Computed values

Formula; Space group; experiment; Theory; Orientation-averaged linear thermal expansion coefficient αL(300 K) [ppm/K]; Mode-averaged Grüneisen parameter at T = 300 K; Heat capacity Cp at 300 K [J/(mol K)]; Entropy at 298.15 K [J/(mol K)]
Cu; Fm-3m; linear thermal expansion coefficient 16.5 10⁻⁶/K (fcc, 298 K), Grüneisen parameter 1.96 (derived from expansion, compressibility and heat capacity), heat capacity 24.5 J/(mol K) (fcc, 293 K), standard entropy 8 cal/(mol K) (298 K, heat capacity integration); r²SCAN; 14.34; 2.027; 24.29; 31.70